Simulation summary

Formula  Symmetry  Functional  Unit cell volume [Å³]  Number of formula units Z
AgAl4Co3  P4/mmm  vdW-DF3-opt1  99.77  1